Task: estimate the r²SCAN result for Ti$_3$VPd (Ima2, no. 46).
Answer: zz component of the V electric-field-gradient tensor in its principal axis system 6.43 ×10²¹ V/m², (V$_{xx}$ − V$_{yy}$)/V$_{zz}$ at the V site 0.05, V NQCC (absolute value) 8.09 MHz, highest NQR transition frequency for V 1.73 MHz, zz component of the Pd electric-field-gradient tensor in its principal axis system 5.21 ×10²¹ V/m² and (V$_{xx}$ − V$_{yy}$)/V$_{zz}$ at the Pd site 0.68

Task: estimate the r²SCAN result for SrCaSn (P4/nmm, no. 129).
Answer: Ca NQCC (absolute value) 0.056 MHz, highest NQR transition frequency for Ca 0.012 MHz, zz component of the Sn electric-field-gradient tensor in its principal axis system 2.57 ×10²¹ V/m² and (V$_{xx}$ − V$_{yy}$)/V$_{zz}$ at the Sn site 0.00

Task: estimate the r2SCAN+rVV10 result for BaUTe$_4$ (C2/m, no. 12) (at 300 K).
Answer: third-order anharmonic force in classically sampled thermal configurations as a percent of the harmonic force 20, 4ph percentage of the scattering rate of heat-carrying modes 11 and percentage of lattice thermal conductivity from wave-like tunnelling 11

Task: estimate the r2SCAN with HSE06 band edges result for a nitrogen atom occupying an oxygen lattice site in LiNbO3-type ZnTiO$_3$.
Answer: zero-phonon line for electron capture in charge state 0 2.90 eV, relaxation energy for electron capture in charge state 0 1.00 eV, mean energy of the phonons coupled to electron capture by a center of charge 0 61 meV, lower limit of the Huang-Rhys parameter for electron capture at q = 0 16.6, classical nonradiative multiphonon (NMP) barrier for electron capture in charge state 0 0.89 eV and luminescence peak if a centre of charge 0 captures an electron radiatively 1.89 eV

Q: What does r²SCAN give for the (011) surface plane of CuIrSiS$_4$ (Imma, no. 74) (half a layer of Ir termination above Cu, from the bulk band edges)?
A: The surface ionization potential (IP) is 4.92 eV.

Task: estimate the r2SCAN+rVV10 result for Ag$_2$In$_2$SiSe$_6$ (Cc, no. 9).
Answer: pressure derivative of the band gap -16.6 meV/GPa, theoretical slope of E$_g$ versus the natural logarithm of volume 0.60 eV, theoretical dE_g^dir/d ln V 0.60 eV and bulk modulus under hydrostatic loading 36.5 GPa

Task: estimate the G₀W₀@r2SCAN result for hcp Li (P63/mmc).
Answer: hot-electron lifetime at 2 eV (G0W0) 2.82 fs, inelastic mean free path (IMFP) of 2 eV electrons from G₀W₀ 2.2 nm, inelastic mean free path (IMFP) of 5 eV electrons from G₀W₀ 0.9 nm, hot-hole lifetime at 2 eV (G0W0) 1.8 fs and G0W0 hole inelastic mean free path at 2 eV 1.3 nm

Q: What does AM05 give for NiSnGe (F-43m, no. 216)?
A: The volume per atom is 17.5 Å^3/atom.

Q: What does MS2 give for Sn$_2$Si$_2$SbPAs$_2$ (C2, no. 5)?
A: The DOS within ~0.2 eV of E$_F$ is 0.163 states/eV per atom.

Task: estimate the r2SCAN+rVV10 result for NH$_4$B$_5$O$_6$(OH)$_4$·2H$_2$O (Aea2, no. 41).
Answer: zz component of the N electric-field-gradient tensor in its principal axis system -0.28 ×10²¹ V/m², (V$_{xx}$ − V$_{yy}$)/V$_{zz}$ at the N site 0.35, N NQCC (absolute value) 0.138 MHz and highest NQR transition frequency for N 0.116 MHz

Task: estimate the r2SCAN+rVV10 result for a carbon atom occupying a nitrogen lattice site (site 8 of 8) in W$_3$Mo$_3$Cr$_2$N$_8$ (P3m1, no. 156) (12.5% C).
Answer: DOS within ~0.4 eV of E$_F$ 0.440 states/eV per atom

Q: What does TM give for Y2ScInN4 (Cmmm) (+2.4% biaxial strain in the (001) plane)?
A: The elastic strain energy is 16.75 meV per atom and the mean biaxial stress (tension positive) is 8.477 GPa.

Task: estimate the r²SCAN result for Ca2GaSi3 (Imm2).
Answer: bulk resistivity at room temperature 33.0 uOhm cm

Task: estimate the r²SCAN result for Sr$_{12}$Ca$_3$Mg (P4/mmm, no. 123).
Answer: first-neighbor distance r(Sr–Mg) 3.96 Å, closest Sr–Sr contact distance 3.96 Å and first-neighbor distance r(Sr–Ca) 4.20 Å

Q: What does r2SCAN+rVV10 give for C$_{30}$H$_{28}$B$_2$N$_2$O$_4$ (P-1, no. 2)?
A: The formation energy relative to the convex hull is 200 meV per atom, the crystal binding energy relative to isolated atoms is 5.20 eV per atom and the ρ$_{calc}$ is 1.43 g/cm³.

Q: What does r2SCAN+rVV10 give for CaYAgTeSe$_2$ (Cmcm, no. 63)?
A: The volume per atom is 26.4 Å^3/atom.

Q: What does r2SCAN+rVV10 give for Pm-3m HoMg(100) on Pa-3 RuSe2(100)?
A: The shortest interfacial contact distance is 2.53 Å and the dipole-induced potential shift at the interface is -1.63 eV.

Task: estimate the r2SCAN+rVV10 result for the GeS(100)/PbS(100) interface, coincidence cell 4.
Answer: ideal work of separation (W$_{sep}$) 0.515 J m-2, shortest interfacial contact distance 3.09 Å and dipole-induced potential shift at the interface 0.267 eV

Task: estimate the HSE06 result for the neutral aluminum vacancy in YCuAl (P-62m, no. 189) (27-atom cell).
Answer: DOS within ~0.4 eV of E$_F$ 0.446 states/eV per atom

Q: What does r²SCAN give for the (0001) surface plane of TaRu$_3$ (P-6m2, no. 187) (Ru termination above Ru and Ru)?
A: The WF is 5.03 eV.

Task: estimate the r²SCAN result for KAg$_2$SnF$_8$ (P2/m, no. 10).
Answer: 5p orbital population per Sn atom (occupied states) 0.7, occupied Sn 5p band centre relative to the VBM -5.26 eV, 2p orbital population per F atom (occupied states) 5.6 and occupied F 2p band centre relative to the VBM -3.59 eV

Task: estimate the r2SCAN+rVV10 shifted to the HSE06 gap result for C$_{12}$H$_{19}$BO$_4$ (P-1, no. 2).
Answer: refractive index in the long-wavelength limit 1.67, electronic contribution to the dielectric constant 2.79, index of refraction n for 589 nm light 1.70, long-wavelength birefringence 0.256, birefringence (λ = 589 nm) 0.295 and Abbe number 27

Task: estimate the r²SCAN result for NbSnSb (Fmmm, no. 69).
Answer: average Bader volume of Nb 16.5 Å3, average Bader volume of Sn 24.1 Å3 and average Bader volume of Sb 25.7 Å3

Task: estimate the PBEsol result for the neutral manganese vacancy (site 1 of 4) in TiTa$_3$Mn$_8$ (P3m1, no. 156) (36-atom cell) (remark: doubtful).
Answer: net spin magnetic moment per cell 0.000 μB